{"compound": "MgWN2", "space_group": "P6_3/mmc", "method": "DFT (r2SCAN)", "total magnetic moment [μB/formula unit]": 0.00}
{"compound": "Mn2RuInN", "space_group": "P4/mmm", "method": "DFT-PBEsol", "remark": "another spin order may be lower", "total magnetic moment [μB/formula unit]": 2.96}